- BaGaN in Cmcm: r2SCAN meta-GGA compression modulus 55 GPa